Calculated properties

According to r2SCAN meta-GGA, RbPbMoO5 in C2/c has a partial DOS of Pb 6s states at EF per eV and Pb atom of 0.15, a partial DOS of Pb 6p states at EF per eV and Pb atom of 0.036, a partial DOS of Mo 4d states at EF per eV and Mo atom of 0.024 and a partial DOS of O 2p states at EF per eV and O atom of 0.047.
According to PBEsol+SOC, Ti₃Si in Pm3̄n, #223 has a theoretical band gap of 0.00 eV.
According to r2SCAN+rVV10, amorphous Zr63Si29Y8 oxide (remark: a learned potential made the glass) has a material density of 4.55 g/cm³.
At the r2SCAN with spin–orbit coupling level, FeCo₃ in Pm3̄m, #221 shows a spin contribution to the magnetization of 2.16 T.
At the r2SCAN meta-GGA level, Mg3MnN4 in Pmn21 shows a C11 of 209 GPa, a C12 of 107 GPa, a C13 of 99.7 GPa, a C22 of 219 GPa, a C23 of 95.6 GPa and a C33 of 178 GPa.
At the r2SCAN+rVV10 level, KIrP in P4/nmm shows an unscreened free-carrier plasma energy ħω_p of 3.03 eV, an unscreened plasma energy (minimum over polarisation directions) of 0.91 eV, a ħω of the lowest plasmon of 4.91 eV, an interband transition threshold of 0.39 eV, an optical transparency window width ΔE above the plasmon of 0.00 eV and a solar absorptivity of the opaque material of 64 %.
At the r2SCAN meta-GGA level, Fe₇CoN₂ in Fm3̄m, #225 shows an average Bader charge of Fe of 0.46 e, an average Bader charge of Co of -0.13 e and an average Bader charge of N of -1.56 e.
According to r2SCAN meta-GGA, FrCu(SO4)2 in P-1 has a conduction-band effective mass of 30.00 m₀.
According to r2SCAN+rVV10, LaYI₅ in P2₁/m, #11 has a magnetic moment of 0.00 μB per atom.
At the HSE06 hybrid DFT level, ordered Sn₀.₃₁₂₅Ge₀.₆₂₅Si₀.₀₆₂₅ in P3m1, #156 (remark: doubtful: it includes the strain energy of another functional's geometry) shows a formation enthalpy of 0.09 eV per atom.
At the r2SCAN meta-GGA level, Ca₅V₃O₁₂Cl apatite shows a mean atomic volume of 14.3 Å^3/atom.
At the r2SCAN+U level, Ca3Co2O5 in P2/m shows a D_calc of 4.08 g/cm³ and an energy relative to competing phases of 77 meV atom⁻¹.
According to r2SCAN meta-GGA, TiPt6Al in P4/mmm has a DOS at the Fermi level (SOC included) of 0.46 per eV per atom and an atomization energy per atom with SOC of 5.71 eV per atom.
At the r2SCAN meta-GGA level, InGaS2 in I4/mcm (at 300 K) shows a κL ∥ a (within one 100 nm grain) of 0.60 W m-1 K-1, a lattice thermal conductivity along the b axis within a single 100 nm grain of 0.60 W m-1 K-1 and a single-grain lattice thermal conductivity κl (c axis, 100 nm grain) of 4.2 W m-1 K-1.
At the r2SCAN meta-GGA level, Mn₄Cu₃Ga in P4/mmm, #123 shows a D_calc of 7.43 g/cm³, an energy relative to competing phases of 64 meV atom⁻¹, a cohesive energy per atom of 3.52 eV per atom and an electronic DOS g(EF) of 0.47 per eV per atom.
According to r2SCAN+U, Rb₃LiPu₂O₆ in C2/m, #12 has a local magnetic moment on Pu of 3.59 Bohr magnetons.